1. ZnSnSb1.792P0.208 in I-42d, random alloy: r2SCAN+rVV10 ⟨dNN(Zn–Sb)⟩ 2.63 Å, ⟨dNN(Zn–P)⟩ 2.39 Å, ⟨dNN(Sn–Sb)⟩ 2.82 Å, ⟨dNN(Sn–P)⟩ 2.59 Å